First-principles data

monoclinic Ba2 I1 O5 [C2]
functional: r²SCAN+D3(BJ)-ATM
unit-cell volume (Z = 2): 332.7 Å³

rhombohedral Hf1 Se2 [R-3m]
functional: DFT-LDA
unit-cell volume (hexagonal axes, 9 atoms): 217.5 Å³
volume per atom: 24.17 Å³

face-centered tetragonal In
functional: DFT (r2SCAN)
unit-cell volume (2 atoms): 52.75 Å³
volume per atom: 26.38 Å³

hexagonal Bi1 Li1 Sr1 [P-6m2]
functional: PET-MAD-S 1.6 (machine-learned potential)
unit-cell volume (Z = 1): 90.88 Å³
volume per atom: 30.29 Å³

AgPdPtO4 [Imma]
functional: DFT (r2SCAN)
unit-cell volume (28 atoms): 361.5 Å³
volume per atom: 12.91 Å³

Nb4Rh4SbP3 [P-43m]
functional: DFT (PBEsol)
unit-cell volume: 204.8 Å³
number of formula units Z: 1
volume per atom: 17.06 Å³

hexagonal B6 Hf2 Si1 [P6/mmm]
functional: DFT (PBEsol)
unit-cell volume: 85.82 Å³
number of formula units Z: 1

triclinic Cd3 Mg5 Se9 Tl1 [P1]
functional: HSEsol
unit-cell volume (36 atoms): 982.4 Å³
volume per atom: 27.29 Å³